MgGa2SnN4 (Pmn21, #31) (against: water) was studied in G0W0 from r2SCAN, where its computed Eg (G0W0) equals 2.87 eV.